First-principles data

DFT (PBEsol) run on wurtsalt ZnZrN₂ finished: unit cell volume = 48.25 Å³, number of formula units Z = 1
HSE06 hybrid DFT run on Sr2Cu2In (space group Immm) finished: unit cell volume = 263.8 Å³, number of formula units Z = 2
r2SCAN+rVV10 run on cubic MgPdZn₂ (space group Fm3̄m) finished: unit cell volume = 235.4 Å³, number of atoms in the cell = 16, volume per atom = 14.71 Å³
DFT (PBEsol) run on rhombohedral Cd₆Au (space group R3̄) finished: unit cell volume (hexagonal axes) = 423.7 Å³, number of atoms in the cell = 21, volume per atom = 20.18 Å³
MACE-MPA-0 (machine-learned potential) run on tetragonal KMg₂GaO₄ (space group I4̄2m) finished: unit cell volume = 217.7 Å³, number of atoms in the cell = 16
DFT (PBE) run on chalcopyrite CuAlS₂ finished: unit cell volume = 300.5 Å³, number of formula units Z = 4
PET-MAD-S 1.6+D3(BJ) (machine-learned potential) run on hexagonal Rn (space group P6₃/mmc) finished: unit cell volume (2 atoms) = 132.8 Å³
r2SCAN meta-GGA run on hexagonal Hf₅GaSb₃ (space group P6₃/mcm) finished: unit cell volume (18 atoms) = 367.6 Å³